{"compound": "Sc5GaTe4", "space_group": "I4/m", "method": "r²SCAN", "nearest neighbours (Sc–Ga) [Å]": 2.67, "nearest neighbours (Sc–Te) [Å]": 2.92}
{"compound": "CoRuGaAl", "space_group": "F-43m, No. 216", "method": "r²SCAN", "nearest neighbours (Co–Al) [Å]": 2.53, "nearest neighbours (Co–Ga) [Å]": 2.53, "nearest neighbours (Ru–Ga) [Å]": 2.53}